Computed values

r2SCAN meta-GGA run on B33 ZrAl finished: elastic modulus c11 = 159 GPa, elastic modulus c12 = 67.3 GPa, elastic modulus c13 = 95.4 GPa, elastic modulus c22 = 240 GPa, elastic modulus c23 = 51.0 GPa, elastic modulus c33 = 210 GPa
r2SCAN meta-GGA run on antiperovskite Ca3SbN finished: elastic modulus c11 = 134 GPa, elastic modulus c12 = 26.9 GPa, elastic modulus c44 = 54.3 GPa